## LiRaSb [P6_3/mmc]
r2SCAN+rVV10 results
shortest Li–Sb bond length: 2.87 Å
shortest Li–Ra bond length: 3.73 Å

## RbCu2I3 [Cmcm]
r2SCAN+rVV10 results
shortest Cu–I bond length: 2.59 Å
shortest Rb–I bond length: 3.65 Å

## Zn2GaAl5 [Cmcm]
r2SCAN results
shortest Ga–Al bond length: 2.66 Å
shortest Zn–Al bond length: 2.67 Å

## Cs2TaCl4F2 [C2/m]
r2SCAN+rVV10 results
shortest Ta–F bond length: 1.91 Å
shortest Ta–Cl bond length: 2.45 Å
shortest Cs–F bond length: 3.24 Å

## BaLa(BO3)2 [C2/c]
r2SCAN results
shortest B–O bond length: 1.36 Å
shortest La–O bond length: 2.42 Å
shortest Ba–O bond length: 2.72 Å

## Na3Cd2PtO6 [C2/m]
r2SCAN results
shortest Pt–O bond length: 2.00 Å
shortest Cd–O bond length: 2.30 Å
shortest Na–O bond length: 2.33 Å

## Na2CeSc2Se6 [C2/m]
r2SCAN+rVV10 results
shortest Sc–Se bond length: 2.72 Å
shortest Ce–Se bond length: 2.83 Å
shortest Na–Se bond length: 2.95 Å

## Cs3Ca2Br4Cl3 [Immm]
r2SCAN+rVV10 results
shortest Ca–Cl bond length: 2.68 Å
shortest Ca–Br bond length: 2.82 Å
shortest Cs–Br bond length: 3.56 Å

## La3AmO7 [Cmcm]
r2SCAN results
shortest Am–O bond length: 2.11 Å
shortest La–O bond length: 2.35 Å

## AcH(CN2) [P2_1/m]
r2SCAN results
shortest C–N bond length: 1.23 Å
shortest Ac–H bond length: 2.44 Å

## CsK2OI [P4/mmm]
r2SCAN+rVV10 results
shortest K–O bond length: 2.68 Å
shortest Cs–O bond length: 2.87 Å
shortest Cs–I bond length: 3.78 Å

## CuCoSiS4 [Imma]
r2SCAN results
shortest Cu–S bond length: 2.23 Å
shortest Co–S bond length: 2.27 Å
shortest Si–S bond length: 2.28 Å

## NaFeVSe3 [P2_1/m]
r2SCAN results
shortest Fe–Se bond length: 2.37 Å
shortest V–Se bond length: 2.57 Å
shortest Na–Se bond length: 2.94 Å

## Nb6WRh [I4/mmm]
r2SCAN results
shortest Nb–Rh bond length: 2.80 Å
shortest Nb–W bond length: 2.80 Å
closest Nb–Nb contact distance: 2.81 Å

## CmPSe4 [P-1]
r2SCAN+rVV10 results
shortest P–Se bond length: 2.16 Å
minimum Cm–Se interatomic distance: 2.90 Å

## C6H12N4O6 [P21/c]
r2SCAN+rVV10 results
shortest H–N bond length: 1.01 Å
shortest H–O bond length: 1.05 Å
shortest C–H bond length: 1.08 Å
shortest C–O bond length: 1.23 Å

## SrAg2GaF8 [P2/m]
r2SCAN results
shortest Ga–F bond length: 1.90 Å
shortest Ag–F bond length: 2.24 Å
shortest Sr–F bond length: 2.43 Å

## Sc4Te5Se [C2/m]
r2SCAN+rVV10 results
shortest Sc–Te bond length: 2.80 Å
shortest Sc–Se bond length: 2.86 Å

## Li3BiI6 [C2]
r2SCAN+rVV10 results
shortest Li–I bond length: 2.90 Å
shortest Bi–I bond length: 3.06 Å

## Sc3PtGe3 [C2/m]
r2SCAN results
shortest Pt–Ge bond length: 2.45 Å
closest Ge–Ge contact distance: 2.49 Å
shortest Sc–Ge bond length: 2.75 Å

## C13H10Br2N2 [C2/c]
r2SCAN+rVV10 results
shortest C–H bond length: 1.08 Å
shortest C–N bond length: 1.16 Å
closest C–C contact distance: 1.35 Å
shortest C–Br bond length: 1.99 Å

## MgTi2Ni2 [P4/mbm]
r2SCAN results
shortest Ti–Ni bond length: 2.53 Å
shortest Mg–Ni bond length: 2.77 Å

## Cs3RbMn2Cl9 [P-3m1]
r2SCAN+U+rVV10 results
shortest Mn–Cl bond length: 2.39 Å
shortest Rb–Cl bond length: 3.07 Å
shortest Cs–Cl bond length: 3.58 Å

## LaCe2RhPd2Pb3 [Amm2]
r2SCAN results
shortest Rh–Pb bond length: 2.85 Å
shortest Pd–Pb bond length: 2.92 Å
shortest Ce–Pd bond length: 3.14 Å
shortest La–Pd bond length: 3.15 Å

## LaIrIn4 [Pmma]
r2SCAN results
shortest Ir–In bond length: 2.62 Å
shortest La–Ir bond length: 3.04 Å

## Ba2SrSb2 [P4/mbm]
r2SCAN+rVV10 results
shortest Sr–Sb bond length: 3.43 Å
closest Ba–Ba contact distance: 3.45 Å

## cubic CuIr2S4
r2SCAN results
shortest Cu–S bond length: 2.30 Å
shortest Ir–S bond length: 2.37 Å

## Li2AgCrCl6 [R3]
r2SCAN+U results
shortest Cr–Cl bond length: 2.37 Å
shortest Li–Cl bond length: 2.49 Å
shortest Ag–Cl bond length: 2.64 Å

## Ag5SiTe6 [C2/m]
r2SCAN+rVV10 results
shortest Si–Te bond length: 2.75 Å
shortest Ag–Te bond length: 2.77 Å

## ErAuO3 [P21/m]
r2SCAN results
shortest Au–O bond length: 1.99 Å
shortest Er–O bond length: 2.29 Å

## ferropseudobrookite (FeTi2O5)
r2SCAN+U results
shortest Ti–O bond length: 1.82 Å
shortest Fe–O bond length: 2.01 Å

## Rb2SnS3 [P-1]
r2SCAN+rVV10 results
shortest Sn–S bond length: 2.34 Å
shortest Rb–S bond length: 3.26 Å